Computed values

[LDA] InGaTeS (Cm), Cm order with 50% unlike pairs: conduction-band effective mass = 0.29 m0
[MS0] rhombohedral GaBiO₃ (R3̄c): conduction-band effective mass = 0.42 m0
[r²SCAN+D3(BJ)] C8H6N2O2S4 (P-1): conduction-band effective mass = 0.99 m0
[r²SCAN] Li4Br3Cl (Pmn21): conduction-band effective mass = 0.45 m0
[r²SCAN] rhombohedral In₃LiCs₂F₁₂ (R3̄m): conduction-band effective mass = 0.61 m0
[r²SCAN] tetragonal AgLa₅S₈ (I4̄): conduction-band effective mass = 0.94 m0
[mBEEF] Rb2SrO2 (P-3m1) (remark: doubtful: the gap is so narrow that the bands may be inverted): conduction-band effective mass = 0.25 m0
[PBEsol] orthorhombic lanthanum tantalate (Cmc2₁), +1.5% uniaxial strain parallel to [100]: conduction-band effective mass = 1.12 m0
[rSCAN] trigonal AlIn₂P₂As (P3m1): conduction-band effective mass = 0.10 m0
[LDA] hexagonal ordered KBeP₀.₅As₀.₅ (P6̄m2) (remark: doubtful): conduction-band effective mass = 0.28 m0
[r²SCAN] monoclinic VCu₃Ba₂S₆ (C2/c): conduction-band effective mass = 4.50 m0
[r²SCAN+rVV10] monoclinic C₈H₁₄N₄O₄S₂Zn (C2/c): conduction-band effective mass = 22.00 m0
[r²SCAN+SOC] tetragonal Hf₂N₂S (I4/mmm) (remark: doubtful): conduction-band effective mass = 0.35 m0
[LDA+SOC] trigonal ordered CaCd₀.₅Zn₁.₅Se₃ (P3m1): conduction-band effective mass = 0.12 m0
[r²SCAN+U] triclinic CrFeSr₂O₆ (P1): conduction-band effective mass = 2.70 m0
[r²SCAN+D3(BJ)] Ba4SbTe2Br (I4/mmm) (remark: doubtful): conduction-band effective mass = 0.38 m0
[PBEsol] orthorhombic ordered Ba₀.₅Sr₀.₅PF₅ (Imm2) (remark: doubtful: it relaxed to a cell whose proportions differ from the given one's by over 8%): conduction-band effective mass = 1.85 m0
[HSE06 + SOC] cubic TiRu₂Ge (Fm3̄m): conduction-band effective mass = 0.53 m0
[r²SCAN] rhombohedral lead metastannate (R3̄), pressurized to 10 GPa: conduction-band effective mass = 0.53 m0
[GLLB-SC] trigonal Cd₂PbSe₃ (P3m1): conduction-band effective mass = 0.25 m0
[r²SCAN] trigonal Tl₄Cs₂O₇ (P3̄1m): conduction-band effective mass = 0.18 m0
[PBEsol+D3(BJ)] tetragonal TlHg₂LiS₄ (I4̄2m): conduction-band effective mass = 0.11 m0
[rev-vdW-DF2] orthorhombic ordered K₀.₅Li₀.₅CuCl₂ (I222): conduction-band effective mass = 0.61 m0
[r²SCAN+rVV10] monoclinic PaRbSe₂Cl (P2₁/m): conduction-band effective mass = 18.00 m0